Task: estimate the r²SCAN+SOC result for YPSe4 (P-1).
Answer: intrinsic S at 900 K -334 μV/K